| compound | method | electrical conductivity per relaxation time σ/τ of the undoped material at 900 K [×10¹⁸ per Ω m s] |
|---|---|---|
| monoclinic InSe | HSE06 + SOC | 0.00053 |